First-principles data

r2SCAN predicts that CdTiTeO₆ [P312] has a rigidity modulus of 51 GPa and an elastic modulus (E) of 136 GPa.

PBEsol predicts that sodium scandium indium sulfide (Na₃ScIn₂S₆) [C2/m] has a polycrystalline shear modulus in the Voigt-Reuss-Hill approximation of 30.75 GPa, a Hill-averaged Young's modulus of 77.14 GPa, a maximum zone-centre phonon frequency ω_max of the modelled cell of 295.1 1/cm, a formation energy referenced to the R3̄m phases of NaInS₂ and NaScS₂ of 21.92 meV atom⁻¹, a VRH Poisson's ratio of 0.254 and a polycrystalline P-wave velocity of 5.073 km s⁻¹.

BEEF-vdW against the same mixture gives ThAsPo₂ [Cmcm] (compare: mixture) a ΔE vs. competing-phase mixture (BEEF-vdW) of 78 meV atom⁻¹.

r2SCAN+U gives cesium rubidium chromium oxide (Cs₂RbCrO₄) [P2₁] a crystallographic density D_x of 4.34 g/cm³ and an energy above the convex hull of competing phases of 14 meV atom⁻¹.